orthorhombic CaTiO3 | DFT-r2SCAN | total spin moment 0.00 μB per formula unit
CrGeAl2 in I4/mmm | WC | magnetic moment 0.00 μB per formula unit
NaVCl3 in P63/mmc | mBEEF (remark: not the ground state) | net magnetic moment per formula unit 3.0 μB
CsNiAcF6 in No. 74 | r²SCAN+U | net moment 0.00 μB/formula unit
LiNbMoO6 in No. 113 | DFT-r2SCAN | net magnetic moment per formula unit 0.00 μB
Li2FeBr5 in No. 8 | DFT-PBEsol | net moment per formula unit 0.00 μB
Fe3Ir5 in No. 10 | DFT (LDA) | magnetic moment per formula unit 0.00 μB
epsilon-VO(PO4) in No. 9 | DFT-r2SCAN | net moment 0.00 μB per formula unit
Ca5Pd2Ge in Fmmm | DFT-r2SCAN | net moment 0.00 μB per formula unit
Tm2Mn2O7 in No. 227 | r²SCAN+U (remark: 4f moments left out) | magnetic moment 6.00 μB per formula unit
Cs2NiSe16 in No. 133 | r²SCAN+rVV10 | magnetic moment per formula unit 0.00 μB
Li4ZnNpO6 in No. 5 | DFT-r2SCAN | total magnetic moment per formula unit 1.00 μB
Cd3SeS2 in No. 36 | r²SCAN+rVV10 | net magnetic moment per formula unit 0.00 μB
Cs2CuMnCl6 in I4/mmm | DFT-r2SCAN | total spin moment per formula unit 4.0 μB
Co4Fe5Ge3O16 in C2 | DFT-r2SCAN | magnetic moment 24.00 μB/formula unit
NaLaNiWO6 in No. 11 | r²SCAN+U | magnetic moment 0.00 μB per formula unit
Gd2TaO5 in No. 12 | DFT-r2SCAN | total magnetic moment 0.00 μB per formula unit
Li4Sr4Sb3As in No. 6 | r²SCAN+rVV10 | net moment 0.00 μB per formula unit
Sc2Co3Ga4 in Fmmm | DFT-r2SCAN | magnetic moment 0.00 μB per formula unit
Cr3Co2CP in Fd-3m | DFT-r2SCAN | magnetic moment 0.49 μB per formula unit
cubic Sb2O3 | r²SCAN+rVV10 | total magnetic moment 0.00 μB per formula unit
VW in Imma | DFT-r2SCAN | total magnetic moment per formula unit 0.00 μB
Fe3Pd3Ni2 in No. 47 | TPSS | magnetic moment per formula unit 11.17 μB
Zr5As4 in P63/mcm | DFT-r2SCAN | magnetic moment per formula unit 0.00 μB